Calculated properties

NiCuK$_{4}$S$_{4}$ [P$\bar{1}$] was studied in r2SCAN meta-GGA, where its net magnetic moment equals 0.00 μB per formula unit.
Pa$_{2}$Th$_{3}$Sr$_{2}$O$_{13}$ [R3m] was studied in r2SCAN meta-GGA, where its net magnetic moment equals 0.00 μB/formula unit.
Within r2SCAN meta-GGA, RhOs$_{2}$Hf$_{3}$P$_{3}$ [Amm2] is found to have a net moment of 0.00 μB per formula unit.
Ca2FeP2 [Ibam] was studied in GGA-PBE, where its net moment equals 0.00 μB per formula unit.